First-principles data

| Crystal | Symmetry | Method | Remark | Result |
|---|---|---|---|---|
| trigonal Te3TlY2 | P-3m1 | r2SCAN | - | unit cell volume (6 atoms) 197.5 Å³ |
| tetragonal Ba7Bi3O2 | I4/mmm | r2SCAN+rVV10 | - | unit cell volume 839.0 Å³; number of formula units Z 2 |
| monoclinic I2O2Sr3 | C2/m | r2SCAN+rVV10 | - | unit cell volume (14 atoms) 390.6 Å³; volume per atom 27.90 Å³ |
| tetragonal AlNNiSc | P4/nmm | r2SCAN+rVV10 | - | unit cell volume (Z = 2) 101.7 Å³ |
| tetragonal CuNi2Ti | P4/mmm | MACE-MPA-0 (machine-learned potential) | - | unit cell volume 49.82 Å³; number of formula units Z 1 |
| rutile-type manganese difluoride | - | PBE | - | unit cell volume (6 atoms) 80.94 Å³; volume per atom 13.49 Å³ |
| rhombohedral EuNi3 | R-3m | HSE06 | doubtful: the cells may be in different spin or electronic states, so their differences needn't come from the stated change | unit cell volume (hexagonal axes, Z = 3) 213.6 Å³ |
| tetragonal LiORb | P4/nmm | LDA | - | unit cell volume 85.21 Å³; number of formula units Z 2; volume per atom 14.20 Å³ |
| cubic AsIrSe | P2_13 | r2SCAN | - | unit cell volume 213.5 Å³; number of atoms in the cell 12 |
| monoclinic CuI6Np | C2/m | r2SCAN+rVV10 | - | unit cell volume (16 atoms) 616.3 Å³; volume per atom 38.52 Å³ |
| hexagonal diamond silicon | P6_3/mmc | r2SCAN | - | unit cell volume 80.88 Å³; number of atoms in the cell 4 |
| tetragonal AgCdCuSe4Sn | I-4 | HSE06+D3 | - | unit cell volume (Z = 2) 403.5 Å³ |